r2SCAN meta-GGA predicts that the 193Ir Mössbauer spectrum of intermetallic BaIr$_{2}$Ga$_{2}$ in #139 has a δ$_{IS}$ (Ir, rel. to Ir metal) of -0.28 mm/s.
r2SCAN meta-GGA gives the 193Ir Mössbauer spectrum of IrAsSe in #61 a δ$_{IS}$ (Ir, rel. to Ir metal) of -0.39 mm/s.
r2SCAN meta-GGA gives the 193Ir Mössbauer spectrum of Eu$_{2}$Ir$_{2}$GeC in #71 a δ$_{IS}$ (Ir, rel. to Ir metal) of 1.23 mm/s.
r2SCAN meta-GGA gives the 193Ir Mössbauer spectrum of intermetallic LaMgIrZn$_{2}$ in #44 a δ$_{IS}$ (Ir, rel. to Ir metal) of 1.79 mm/s.
r2SCAN meta-GGA gives the 193Ir Mössbauer spectrum of intermetallic Nb$_{2}$Mn$_{3}$Ir in #12 a δ$_{IS}$ (Ir, rel. to Ir metal) of 1.82 mm/s.
r2SCAN meta-GGA predicts that the 193Ir Mössbauer spectrum of intermetallic Ba$_{2}$Ir$_{2}$Ga$_{5}$ in #123 has a δ$_{IS}$ (Ir, rel. to Ir metal) of 0.41 mm/s.
r2SCAN meta-GGA gives the 193Ir Mössbauer spectrum of intermetallic La$_{3}$Ir in #62 a δ$_{IS}$ (Ir, rel. to Ir metal) of 2.86 mm/s.
r2SCAN meta-GGA gives the 193Ir Mössbauer spectrum of Mg$_{3}$Ir$_{4}$Si (magnesium iridium silicide) in #139 a δ$_{IS}$ (Ir, rel. to Ir metal) of -0.46 mm/s.